Calculated properties

r²SCAN run on Mo2O6·H2O (Cm) finished: E_form = -1.77 eV/atom